First-principles data

According to DFT (r2SCAN), Ba3Ga2HfO8 (P-3m1, no. 164) has a mean atoms-in-molecules (AIM) basin volume for Ba of 23.5 Å³, a mean atoms-in-molecules (AIM) basin volume for Ga of 8.8 Å³, a mean atoms-in-molecules (AIM) basin volume for Hf of 9.7 Å³ and a mean atoms-in-molecules (AIM) basin volume for O of 15.1 Å³.
According to r2SCAN+rVV10 with HSE06 band edges, CdS(110) [F-43m] grown on InGaP2(100) [P-4m2] [zincblende (110)] (remark: not checked against measurements) has a valence band lineup (CdS measured from InGaP2) of -1.02 eV and a conduction band lineup (CdS measured from InGaP2) of -0.69 eV.